DFT results

[r2SCAN+U] CuV5O12 (C2): MFP above which phonons contribute half of κL at room temperature from the Boltzmann transport equation with r²SCAN+U = 2.4 nm, relative weight of four-phonon processes in the scattering of heat-conducting phonons at room temperature (r2SCAN+U Boltzmann transport) = 28.6 %, relative increase in r²SCAN+U κph at room temperature with isotope scattering switched off = 0.08 %